Computed values

r2SCAN meta-GGA predicts that HfPd₄Pt₄ (I4/mmm, no. 139) has an energy above hull of 8 meV/atom, a cohesive energy of 5.57 eV/atom, a states at Fermi level of 1.11 per eV per atom, an unenhanced Sommerfeld coefficient of 23.49 mJ/(mol K²), a density of 16.47 g/cm³ and a formation energy with spin-orbit coupling of -0.506 eV/atom.
r2SCAN+rVV10 gives Sr2Au4GeSb3 (P-4m2) an energy above hull of 63 meV/atom, a cohesive energy of 3.71 eV/atom, a states at Fermi level of 0.32 per eV per atom, an unenhanced Sommerfeld coefficient of 7.6 mJ/(mol K²), a density of 9.55 g/cm³ and a formation energy with spin-orbit coupling of -0.552 eV/atom.
r2SCAN meta-GGA gives MgZn6Ga (Pmm2) an energy above hull of 86 meV/atom, a cohesive energy of 1.65 eV/atom, a states at Fermi level of 0.24 per eV per atom, an unenhanced Sommerfeld coefficient of 4.56 mJ/(mol K²) and a density of 6.30 g/cm³.
r2SCAN meta-GGA predicts that MgPdGa (P6̄2m, no. 189) has an energy above hull of 20 meV/atom, a cohesive energy of 3.46 eV/atom, a states at Fermi level of 0.34 per eV per atom, an unenhanced Sommerfeld coefficient of 2.40 mJ/(mol K²) and a density of 6.82 g/cm³.
r2SCAN meta-GGA gives Ca3Pd2Ga2 (Pbcm) an energy above hull of 0.0 meV/atom, a cohesive energy of 3.62 eV/atom, a states at Fermi level of 0.41 per eV per atom, an unenhanced Sommerfeld coefficient of 6.79 mJ/(mol K²) and a density of 4.97 g/cm³.
r2SCAN meta-GGA gives HfNi₂B₂ (I4/mmm, no. 139) an energy above hull of 32 meV/atom, a cohesive energy of 6.29 eV/atom, a states at Fermi level of 0.50 per eV per atom, an unenhanced Sommerfeld coefficient of 5.95 mJ/(mol K²), a density of 10.44 g/cm³ and a formation energy with spin-orbit coupling of -0.676 eV/atom.
r2SCAN meta-GGA predicts that Au₈Ga₃ (Cmmm, no. 65) has an energy above hull of 73 meV/atom, a cohesive energy of 3.32 eV/atom, a states at Fermi level of 0.31 per eV per atom, an unenhanced Sommerfeld coefficient of 8.0 mJ/(mol K²), a density of 14 g/cm³ and a formation energy with spin-orbit coupling of -0.056 eV/atom.
r2SCAN meta-GGA gives Y₆RuGa₂ (P6̄2m, no. 189) an energy above hull of 51 meV/atom, a cohesive energy of 4.52 eV/atom, a states at Fermi level of 1.03 per eV per atom, an unenhanced Sommerfeld coefficient of 21.96 mJ/(mol K²) and a density of 5.56 g/cm³.